According to r2SCAN, Ca5ZnIn4 (space group P4/mmm) has a per-atom electron population of the occupied Zn(3d) states of 10, a DOS-weighted average of E − EF over occupied Zn 3d states of -7.05 eV, a per-atom electron population of the occupied In(5s) states of 1.6, a DOS-weighted average of E − EF over occupied In 5s states of -5.31 eV, a per-atom electron population of the occupied In(5p) states of 2.8 and a DOS-weighted average of E − EF over occupied In 5p states of -1.59 eV. According to r2SCAN, Rb2HgAcF8 (space group P-1) has a per-atom electron population of the occupied Rb(4p) states of 6.0, a rubidium 4p band centre (filled states only, valence band top at zero) of -7.07 eV, a per-atom electron population of the occupied Hg(5d) states of 9.5, a mercury 5d band centre (filled states only, valence band top at zero) of -4.81 eV, a per-atom electron population of the occupied Ac(6d) states of 0.8 and an actinium 6d band centre (filled states only, valence band top at zero) of -2.01 eV. According to r2SCAN+U, Na6NiCl8 (space group Fm-3m) has a per-atom electron population of the occupied Ni(3d) states of 8.3, a nickel 3d band centre (filled states only, valence band top at zero) of -2.72 eV, a per-atom electron population of the occupied Cl(3p) states of 5.7 and a chlorine 3p band centre (filled states only, valence band top at zero) of -1.29 eV. At the r2SCAN level, Li2Ba6Pb3(P4O13)2(P2O7)2 (space group P-1) shows a per-atom electron population of the occupied P(3p) states of 1.1, a phosphorus 3p band centre (filled states only, valence band top at zero) of -5.50 eV, a per-atom electron population of the occupied O(2p) states of 5.1 and an oxygen 2p band centre (filled states only, valence band top at zero) of -2.96 eV. At the r2SCAN level, Hf4Au2CN (space group P-3m1) shows a per-atom electron population of the occupied Hf(5d) states of 2.8, a DOS-weighted average of E − EF over occupied Hf 5d states of -2.94 eV, a per-atom electron population of the occupied Au(5d) states of 9.5, a DOS-weighted average of E − EF over occupied Au 5d states of -4.83 eV, a per-atom electron population of the occupied C(2p) states of 3.4 and a DOS-weighted average of E − EF over occupied C 2p states of -3.43 eV. At the r2SCAN+U level, MgMnV2O6 (space group Cm) shows a per-atom electron population of the occupied Mn(3d) states of 5.2, a manganese 3d band centre (filled states only, valence band top at zero) of -2.66 eV, a per-atom electron population of the occupied V(3d) states of 2.9, a vanadium 3d band centre (filled states only, valence band top at zero) of -3.58 eV, a per-atom electron population of the occupied O(2p) states of 5.1 and an oxygen 2p band centre (filled states only, valence band top at zero) of -3.99 eV. According to r2SCAN, NbV2C (space group Cmcm) has a per-atom electron population of the occupied Nb(4d) states of 4.2, a DOS-weighted average of E − EF over occupied Nb 4d states of -2.34 eV, a per-atom electron population of the occupied V(3d) states of 3.9, a DOS-weighted average of E − EF over occupied V 3d states of -1.88 eV, a per-atom electron population of the occupied C(2p) states of 3.4 and a DOS-weighted average of E − EF over occupied C 2p states of -4.20 eV. According to r2SCAN, LaTaSe3 (space group C2/m) has a per-atom electron population of the occupied La(5d) states of 1.9, a per-atom electron population of the occupied La(4f) states of 0.2, a DOS-weighted average of E − EF over occupied La 4f states of -2.21 eV, a per-atom electron population of the occupied Ta(5d) states of 3.9, a DOS-weighted average of E − EF over occupied Ta 5d states of -2.60 eV and a per-atom electron population of the occupied Se(4p) states of 4.5.